Computed values

Compound  Space group  Case  Method  PBEsol harmonic phonon heat capacity C_V at 298 K [J/(mol K)]
LiBeSb  P63mc, hexagonal  element: Sb  PBEsol, harmonic, at constant volume  63.6
KPdH2  P4/mmm, tetragonal  -  PBEsol, harmonic, at constant volume  65.6
SrRhGa  P4/nmm, tetragonal  -  PBEsol, harmonic, at constant volume  71.7
TmAu2  I4/mmm  -  PBEsol, harmonic, at constant volume  73.5